Computed values

We ran r²SCAN on Ag₂HgS₂Se₂Si (C2, no. 5) and found that its powder SHG coefficient is 61.1 pm/V, its largest second-harmonic generation d coefficient for all-parallel polarisations is 98.8 pm/V and its Miller's delta is 0.207 pm/V.

When SnGeO4 (I41md) is calculated with r²SCAN, the powder SHG coefficient is 0.09 pm/V, the largest second-harmonic generation d coefficient for all-parallel polarisations is 0.21 pm/V and the Miller's delta is 0.003 pm/V.